Cu3Ge2Ta2O12 [Pn-3]; r²SCAN+U (remark: the magnetic order is undecided); net magnetic moment 0.00 μB/formula unit
BaSnNbN3 [No. 5]; r²SCAN; magnetic moment 0.00 μB per formula unit
rutile VO2; vdW-DF2; total magnetic moment 1.00 μB per formula unit
Ca8Al3 [No. 2]; r²SCAN (remark: the magnetic order is undecided); total spin moment 0.51 μB per formula unit
TiWO4 [No. 4]; r²SCAN; magnetic moment per formula unit 0.00 μB
Fe2InSi [No. 123]; r²SCAN (remark: doubtful: it relaxed to a cell whose proportions differ from the given one's by over 8%; another spin order may be lower); net magnetic moment 3.78 μB per formula unit
NiGaTe2 [No. 156]; r²SCAN+rVV10; total magnetic moment per formula unit 0.00 μB
Bi3GaO6 [No. 36]; r²SCANh; total magnetic moment per formula unit 0.00 μB